First-principles data

Formula; Symmetry; Functional; Result
LaTiNi; Pnma; r2SCAN; "unit cell volume 246.7 Å³; number of atoms in the cell 12"
MnCu5; Cmmm; MACE-MPA-0 (machine-learned potential); "volume of the unit cell (12 atoms) 149.5 Å³; volume per atom 12.46 Å³"
BeCN₂; I4̄m2; r²SCAN+rVV10; "volume of the unit cell (8 atoms) 74.96 Å³; volume per atom 9.370 Å³"
B2Al5As5Sb2; R3m; LDA; "unit cell volume (hexagonal axes) 889.5 Å³; number of atoms in the cell 42"
ordered Mg₀.₈Zn₀.₂Se; R3m; r²SCAN+D4; "unit cell volume (hexagonal axes) 758.8 Å³; number of atoms in the cell 30"
AsPO₄; Cmcm; r2SCAN; "unit cell volume 318.1 Å³; number of atoms in the cell 24; volume per atom 13.25 Å³"
ZrPd₂In; P4/mmm; r²SCAN+SOC; "cell volume V (4 atoms) 73.53 Å³; volume per atom 18.38 Å³"
SnOF₂; P2₁; r2SCAN; "unit cell volume (16 atoms) 200.6 Å³; volume per atom 12.54 Å³"
Ti₅Ge₃; P6₃/mcm; PBEsol; volume of the conventional unit cell (Z = 2) 250.6 Å³
InAuAs₂; C2/m; r2SCAN; "cell volume 178.8 Å³; number of formula units Z 2"
MgAg₂SiS₄; P4̄2m; r2SCAN; "unit cell volume 172.9 Å³; number of atoms in the cell 8"
Th₃Ir₂AuGa₃; P6̄2m; r2SCAN; "volume of the conventional unit cell 190.6 Å³; number of formula units Z 1"